At the r2SCAN+U level, La2ZnMnO6 (No. 14) (at 600 kelvin) shows a phononic part of the thermal conductivity for heat flow along the crystallographic a axis of 2.2 W/mK, a phonon thermal conductivity along b of 1.9 W/mK and a c-axis lattice thermal conductivity of 2.1 W/mK. At the r²SCAN level, HfCo6Ga6 (No. 71) shows a nearest-neighbour Co–Co distance of 2.44 angstrom, a NN Co–Ga separation of 2.48 angstrom and a NN Hf–Ga separation of 2.82 angstrom. At the HSE06 level, Sc5GaN6 (No. 12) (+1% (001) biaxial strain) (remark: doubtful) shows an electron band mass of 0.32 mₑ. At the r²SCAN level, the (211) surface of Ru3Ge4As3 (Im-3m) shows a specific surface energy of 1.10 J m-2. According to r2SCAN+rVV10, NaBiMgSe3 (P21/m) has an energy above the hull (EAH) of 24 meV/atom, a crystal binding energy relative to isolated atoms of 3.31 eV per atom, a mass density of 5.65 g cm⁻³ and a ΔE_f with SOC of -0.989 eV per atom. According to r2SCAN+U and HSE06, CrHPO3·2H2O (No. 19) has a stiffness coefficient c44 of 17.0 GPa, a stiffness coefficient c55 of 23.3 GPa and a stiffness coefficient c66 of 26.7 GPa. At the PET-OMat-S (machine-learned potential) level, Sc4TiNbIn6 (No. 139) shows a min. optical phonon freq. at Γ (imag. as negative) of 66.66 cm-1. At the HSE06 + SOC level, holes in CuAuAl2O4 (P-6m2) shows a 900 K Seebeck coefficient when doped to 1e+18 carriers per cubic centimeter of 750 uV/K, a 900 K Seebeck coefficient when doped to 1e+19 carriers per cubic centimeter of 552 uV/K, a 900 K Seebeck coefficient when doped to 1e+20 carriers per cubic centimeter of 355 uV/K and a 900 K Seebeck coefficient when doped to 1e+21 carriers per cubic centimeter of 169 uV/K. At the r2SCAN+U level, NaAgFeF6 (No. 102) shows a Fe-site V_zz of -3.47 ×10²¹ V/m² and a Fe-site field-gradient asymmetry parameter of 0.69. At the PBEsol level, wurtzite aluminium phosphide (-0.8% (0001) biaxial strain) shows a min. optical phonon freq. at Γ (imag. as negative) of 97.89 cm-1, a direction-averaged lattice contribution to the thermal conductivity at 300 K of 75.91 W/mK, a phonon thermal conductivity perpendicular to the c-axis at 300 K of 76.12 W/mK, a lattice thermal conductivity parallel to c (300 K) of 75.48 W/mK and a directionally averaged lattice thermal conductivity at 300 K without isotope scattering of 75.91 W/mK. In experiments on unstrained AlP (F-43m), the thermal conductivity is 0.9 W/(cm K), or 90 W/(m K) (300 K). In experiments on unstrained AlP (cubic, F-43m), the thermal conductivity is 92 W/(m K). In experiments on unstrained AlP (sphalerite, F-43m), the thermal conductivity is 92 W/(m K) (300 K). At the r²SCAN level, BaCaNi4Si2 (No. 187) shows a modulus of rigidity (G) of 33.7 GPa, an elastic modulus (E) of 89.2 GPa, a Poisson's ratio ν of 0.32, a mass density of 5.34 g cm⁻³, a bulk modulus under hydrostatic loading of 81.4 GPa and an elastic anisotropy index Aᵁ of 3.3. According to r²SCAN, the (010) surface plane of Mn2Al3Si2 (No. 8) (slab thickness = 6.0 Å) (remark: doubtful) has a specific surface energy of 1.45 J m-2. At the MACE-MPA-0 (machine-learned potential) level, NbVW2 (No. 65) shows a bulk modulus B_0 of 280 GPa. According to r2SCAN + SOC, holes in K3Na2LiTeO6 (Cc) (remark: The holes are so heavy that they may hop rather than move in bands, which the calculation assumes) has a peak relaxation-time-normalized power factor at 300 K of 6.4 ×10¹⁰ W/(m K² s), a peak relaxation-time-normalized power factor at 600 K of 6.8 ×10¹⁰ W/(m K² s) and a peak relaxation-time-normalized power factor at 900 K of 6.2 ×10¹⁰ W/(m K² s). According to r²SCAN, BaAu2P4 (No. 70) (at 600 kelvin) has a phononic part of the thermal conductivity for heat flow along the crystallographic a axis of 2.0 W/mK, a phonon thermal conductivity along b of 2.2 W/mK and a c-axis lattice thermal conductivity of 0.35 W/mK. According to r²SCAN, CaGa2SiO6 (No. 15) has a splitting of the top two valence bands of 0.28 eV.